First-principles data

compound, symmetry, functional, remark, formation energy per atom [eV atom⁻¹]
Nb₂Co₂GaBi, I4̄2d, r2SCAN+rVV10, -, -0.2
FeCoNi₃, P3m1, MS-B86bl, doubtful: it includes the strain energy of another functional's geometry, 0.0
Pb₈Zr₇NbO₂₄, Pm3̄m, r2SCANh, -, -2.6
CdScRhPt, F4̄3m, OFR2, -, -0.7
ZrTiRh₆, P6₃/mmc, r2SCAN meta-GGA, -, -0.7
RuIn₃, P4₂/mnm, GGA-PBEsol, -, -0.2
Ca2Al3Se6, C2/m, SG4, -, -1.1
V5WRu4, P4/mmm, optPBE-vdW, -, -0.2
CoPd₆B₃, P6₃mc, r2SCAN meta-GGA, -, -0.2
C30H32N6O2, P-1, r2SCAN+rVV10, -, -0.1
HfMoCu, P4/nmm, r2SCAN meta-GGA, -, -0.2
Ta11Nb, Cmmm, r2SCAN meta-GGA, -, 0.0
K2CuF4, Cmce, r2SCAN+U, -, -2.6
YCu₂BiO₂Se₂, Cm, HSE06 hybrid DFT, -, -1.5
CuGaF₅, Immm, r2SCAN+U, -, -2.4
NiMnO₂F₂, Cmmm, r2SCAN+U, -, -2.0
ZrMoCo₄, F4̄3m, DFT-LDA, doubtful: it includes the strain energy of another functional's geometry, -0.2
KPuSnS3, P21/m, r2SCAN+rVV10, -, -1.4
Ti₂GeSSe₅, P3m1, DFT-LDA, -, -0.8
Ga₈P₇As, F4̄3m, DFT-LDA, doubtful: it includes the strain energy of another functional's geometry, -0.4
CuPtF₆, Cc, r2SCAN+U, -, -1.7
Sn₃Sb₂, P3̄m1, rev-vdW-DF2, doubtful: it includes the strain energy of another functional's geometry, 0.1
Hf₅N₄, I4/m, MACE-MPA-0 (machine-learned potential), -, -1.7
La₃Au₂Zn₂Ge₄, Immm, r2SCAN meta-GGA, -, -0.8
RhBO3, Cmcm, r2SCAN meta-GGA, -, -1.7
KGd(SO₄)₂·H₂O, P2₁/c, r2SCAN meta-GGA, -, -2.0
Sc2W3N6, Cm, r2SCAN meta-GGA, -, -1.1
Zr3GaC, Cmcm, GGA-PBEsol, -, -0.7
NiCo₂Ir₂ZnGa₂, P4mm, BEEF-vdW, -, -0.2
EuCdGeS₄, Ama2, rVV10, -, -1.0
Cs2MgSiS4, I-42m, PET-OMAD-S (machine-learned potential), -, -1.2
Ca₅Zn₂Bi₅, C2/m, r2SCAN+rVV10, -, -0.7